Computed values

Within DFT (r2SCAN), Ba3Sr4O7 (Immm) is found to have a highest polar longitudinal frequency of 451 cm-1.
Within r2SCAN + SOC, electrons in Ba4OBr6 (P63mc) is found to have a Seebeck coefficient at 300 K (doping 1e+18 per cm³) of -604 μV/K, a Seebeck coefficient at 300 K (doping 1e+19 per cm³) of -408 μV/K, a Seebeck coefficient at 300 K (doping 1e+20 per cm³) of -227 μV/K and a Seebeck coefficient at 300 K (doping 1e+21 per cm³) of -82 μV/K.
Sr2FeZnO6 (Fm-3m) was studied in r2SCAN+SOC, where its magnetic moment equals 0.40 μB per atom.
Within DFT (r2SCAN), AlGaCu2S4 (I-4) is found to have an elastic constant (C11) of 118 GPa, an elastic constant (C12) of 69.4 GPa, an elastic constant (C13) of 72.4 GPa, an elastic constant (C33) of 122 GPa, an elastic constant (C44) of 53.2 GPa and an elastic constant (C66) of 53.2 GPa.
SnCo4S8 (F-43m) was studied in hybrid DFT (HSE06), where its calculated least direct gap equals 1.44 eV, its calculated band gap with spin-orbit coupling equals 1.40 eV and its calculated least direct gap with spin-orbit coupling equals 1.40 eV.
Holes in Mg2ScO5B (Pbam) was studied in HSE06 + SOC, where its Seebeck coefficient at 300 K (doping 1e+18 per cm³) equals 675 μV/K, its Seebeck coefficient at 300 K (doping 1e+19 per cm³) equals 477 μV/K, its Seebeck coefficient at 300 K (doping 1e+20 per cm³) equals 282 μV/K and its Seebeck coefficient at 300 K (doping 1e+21 per cm³) equals 104 μV/K.
Within r2SCAN+U, FeLiF4 (C2/c) is found to have a hole mass (along b) of 6.9 m_e, a hole mass (normal to the bc plane) of 7.1 m_e and a hole mass (along c) of 9.3 m_e.
Within DFT (r2SCAN), ZrNiPdSn (F-43m) is found to have a permittivity at 633 nm (ε1) of 8.0 and a permittivity at 633 nm (ε2) of 16.
Mg-site Al (AlMg) in CaMgP2O7 (calcium magnesium diphosphate) (P-1) was studied in hybrid DFT (HSE06) (remark: further charges may be stable), where its transition level above valence band (+1/-1) equals 6.32 eV and its transition level below conduction band (+1/-1) equals 0.90 eV.
SbO2 (Pna21) was studied in DFT (r2SCAN) (remark: signs depend on the cell's orientation), where its second-harmonic coefficient (d31) equals 1.58 pm/V, its second-harmonic coefficient (d33) equals 0.54 pm/V and its second-harmonic coefficient (d32) equals -0.10 pm/V.
Within DFT (r2SCAN), Rh-site Fe (FeRh) in Al2Ni8RhNb (P4/mmm) (1 in 4) is found to have a lattice constant a of 3.615 Å, a lattice constant c of 10.63 Å, a mean distance from the doped site to its 12 nearest neighbours of 2.575 Å and a change in volume per atom of -0.286 %.
CsAsSe3(0 0 1) surface (P2_1) was studied in DFT (r2SCAN), where its adsorption energy of H2O by r2SCAN equals -0.54 eV.
TaTi3N(1 1 0) surface (Pm-3m) (2 Ti termination above TiTaN and, on the other side, TiTaN termination above 2 Ti) was studied in DFT (r2SCAN), where its mean surface energy equals 2.86 J/m² and its mean tensile surface stress averaged over directions equals 1.5 N/m.
NiRhMo2 (Pmmn) was studied in DFT (r2SCAN), where its lattice constant a equals 4.353 Å, its lattice constant b equals 5.309 Å, its lattice constant c equals 4.760 Å, its density equals 10.67 g/cm³, its mean distance to the nearest neighbour equals 2.632 Å and its shortest distance from Rh to its first shell of neighbours equals 2.655 Å.
La2RbBr6 (C2/m) was studied in r2SCAN+rVV10, where its largest spin moment within a sphere equals 0.14 μB.
Within DFT (r2SCAN), Remeika phase Sn13Co4La3 is found to have an interband ε2 (3 eV) of 23 and an interband ε2 (5 eV) of 7.1.
OsScCaO6 (P-31c) was studied in DFT (r2SCAN), where its mean Bader basin volume (Ca) equals 12.3 Å³, its mean Bader basin volume (Sc) equals 8.4 Å³, its mean Bader basin volume (Os) equals 9.4 Å³ and its mean Bader basin volume (O) equals 14.6 Å³.
MoHf2O7 (P2_1/c) was studied in r2SCAN+rVV10, where its density equals 8.05 g/cm³ and its energy above competing phases equals 52 meV/atom.
C4H8BF4LiO (P2_1/c) was studied in hybrid DFT (HSE06), where its calculated least direct gap equals 7.56 eV and its calculated band gap with spin-orbit coupling equals 7.56 eV.
Within DFT (r2SCAN), neutral interstitial H (H_i) in InCa3N3 (P6_3/m) (28-atom cell) is found to have a largest shift of a host atom of 0.327 Å.
Within r2SCAN+U, NpTl6Cl12 (P-1) is found to have a volume of 33.8 Å³ per atom.
Al2InMg9 (P4/mmm) was studied in DFT (r2SCAN), where its electrons per atom (filled shells, In 5s) equals 1.7, its band centre from the Fermi level (filled shells, In 5s) equals -5.62 eV, its electrons per atom (filled shells, In 5p) equals 3.5, its band centre from the Fermi level (filled shells, In 5p) equals -2.52 eV, its electrons per atom (filled shells, Al 3p) equals 3.5 and its band centre from the Fermi level (filled shells, Al 3p) equals -2.43 eV.
Rh2PtInB (P4/mmm) was studied in DFT (r2SCAN), where its unscreened plasma energy of free electrons equals 1.65 eV, its least unscreened plasma energy over polarisations equals 1.45 eV, its lowest plasmon equals 20.92 eV, its sunlight absorbed by an opaque piece equals 43 %, its daylight through a 10 nm film equals 17 % and its width of hyperbolic range equals 0.00 eV.
Within r2SCAN+rVV10, NbSeS (P-3m1) is found to have a shear modulus of 28.3 GPa, a Young's modulus of 71.1 GPa, a Poisson ratio of 0.25, a density of 5.38 g/cm³, a hydrostatic bulk modulus of 36.3 GPa and a universal anisotropy index of 4.2.
Os2O3F7 (P2_1/c) was studied in r2SCAN+rVV10, where its mean Bader basin volume (Os) equals 10.0 Å³, its mean Bader basin volume (O) equals 14.1 Å³ and its mean Bader basin volume (F) equals 13.3 Å³.
Within DFT (r2SCAN), Ag4Sc (I4/m) is found to have a states at the Fermi level of 0.36 per eV per atom.
Within DFT (LDA), Li3Zn (I4/mmm) is found to have a formation energy of -0.09 eV per atom.
TaV2Mo3 (I4/mmm) was studied in DFT (r2SCAN), where its density equals 10.45 g/cm³, its mean distance to the nearest neighbour equals 2.689 Å, its lattice constant a equals 4.408 Å, its lattice constant c equals 18.67 Å and its mean distance from the V site to its 8 nearest neighbours equals 2.691 Å.
Pt3BBi (C2/m) was studied in DFT (r2SCAN), where its states at the Fermi level equals 0.43 per eV per atom.
Within r2SCAN+U, LiFeSe2O6 (I-42d) is found to have a mean Bader charge (Li) of 0.91 e, a mean Bader charge (Fe) of 1.99 e, a mean Bader charge (Se) of 2.09 e and a mean Bader charge (O) of -1.18 e.
Within DFT (r2SCAN), Ni3In (P63/mmc) is found to have a shear modulus of 65 GPa and a Young's modulus of 172 GPa.
CoAgRbCl4 (P2_1/m) was studied in r2SCAN+U+rVV10 shifted to the HSE06 gap, where its refractive index at long wavelengths equals 1.75, its electronic permittivity equals 3.06, its refractive index at 589 nm equals 1.78, its birefringence at long wavelengths equals 0.044, its birefringence at 589 nm equals 0.048 and its Abbe number equals 36.